Simulation summary

U4P3Se (No. 47) was studied in r2SCAN meta-GGA, where its energy above the ground-state hull equals 16 meV atom⁻¹, its E_coh equals 5.70 eV/atom, its density of states at the Fermi level equals 0.52 per eV per atom, its unenhanced Sommerfeld coefficient γ equals 9.92 mJ/(mol K²), its ρ equals 9.90 g/cm3 and its formation energy E_f calculated with spin–orbit coupling (SOC) equals -1.386 eV/atom.
La4CoZn (No. 2) was studied in r2SCAN meta-GGA, where its energy above the ground-state hull equals 50 meV atom⁻¹, its E_coh equals 3.75 eV/atom, its density of states at the Fermi level equals 0.90 per eV per atom, its unenhanced Sommerfeld coefficient γ equals 12.72 mJ/(mol K²) and its ρ equals 6.46 g/cm3.